With r2SCAN+rVV10, we obtain for PdBi2 in I4/mmm an optical dielectric constant (real part, 633 nm) of -5.2 and an imaginary part of the dielectric function at 633 nm of 27.
Calculations on HfCd2In in P4/mmm with r2SCAN yield an optical dielectric constant (real part, 633 nm) of 4.6 and an imaginary part of the dielectric function at 633 nm of 27.
Calculations on LaY2AlC in P4/mmm with r2SCAN yield an optical dielectric constant (real part, 633 nm) of 6.1 and an imaginary part of the dielectric function at 633 nm of 18.
Calculations on ErRhIn in P-62m with r2SCAN yield an optical dielectric constant (real part, 633 nm) of -0.91 and an imaginary part of the dielectric function at 633 nm of 13.
Calculations on TiVCP in P-6m2 with r2SCAN yield an optical dielectric constant (real part, 633 nm) of 0.55 and an imaginary part of the dielectric function at 633 nm of 23.
Calculations on Pt5CuZn6 in Cmmm with r2SCAN yield an optical dielectric constant (real part, 633 nm) of -7.5 and an imaginary part of the dielectric function at 633 nm of 12.
With r2SCAN, we obtain for NbIrZn in Cmcm an optical dielectric constant (real part, 633 nm) of 4.5 and an imaginary part of the dielectric function at 633 nm of 23.
Calculations on PdAuO2 in P63/mmc with r2SCAN yield an optical dielectric constant (real part, 633 nm) of 7.7 and an imaginary part of the dielectric function at 633 nm of 5.2.
Calculations on BaPdScS3 in Cmcm with r2SCAN yield an optical dielectric constant (real part, 633 nm) of 7.3 and an imaginary part of the dielectric function at 633 nm of 2.6.
With r2SCAN, we obtain for Sr3Cu3Zn8 in Immm an optical dielectric constant (real part, 633 nm) of -9.5 and an imaginary part of the dielectric function at 633 nm of 17.
Calculations on CaYAuIn in P4mm with r2SCAN yield an optical dielectric constant (real part, 633 nm) of -2.1 and an imaginary part of the dielectric function at 633 nm of 13.
Calculations on SrCu2Ge2 in P4/nmm with r2SCAN yield an optical dielectric constant (real part, 633 nm) of -9.1 and an imaginary part of the dielectric function at 633 nm of 7.9.